formula	symmetry	functional	effective valence band density of states (300 K) [cm⁻³]	energy offset ΔE to the next same-spin valence band [eV]	energy separation between the spin-up and spin-down valence-band maxima [eV]
trigonal CrPdBa₂O₆	No. 164	DFT-r2SCAN	5.1e+20	0.00	1.02
YbOCl	R-3m	r2SCAN+rVV10	9.5e+19	0.20	0.40
monoclinic CrLi₄GeO₆	No. 5	r2SCAN+U	8.5e+19	0.19	0.82
trigonal RuLiRbCl₆	No. 149	r2SCAN+rVV10	2.7e+20	1.24	0.59